[r²SCAN] Mo2Cr3C2 (space group C2/m), +2.4% uniaxial strain along [100]: unit-cell parameter a = 8.662 Å, b-axis length = 2.848 Å, lattice parameter c = 6.581 Å, crystal density = 8.387 g/cm3, average nearest-neighbor distance = 2.094 Å, minimum first-shell coordination distance d_min of Cr = 2.015 Å
[GGA-PBEsol] Cs2PbCrCl6 (space group Fm-3m), no spin: unit-cell parameter a = 10.36 Å, crystal density = 4.412 g/cm3, average nearest-neighbor distance = 2.664 Å
[GGA-PBEsol] TiIr2 (space group Pnma): unit-cell parameter a = 5.397 Å, b-axis length = 3.862 Å, lattice parameter c = 8.243 Å, crystal density = 16.71 g/cm3, average nearest-neighbor distance = 2.658 Å, average nearest-neighbor distance around Ir (CN = 12) = 2.721 Å
[HSE] Cs2TlCl3 (space group Immm), +1.5% biaxial strain in the (001) plane: unit-cell parameter a = 4.908 Å, b-axis length = 6.992 Å, lattice parameter c = 14.37 Å, crystal density = 3.882 g/cm3, average nearest-neighbor distance = 3.371 Å, minimum first-shell coordination distance d_min of Cs = 3.439 Å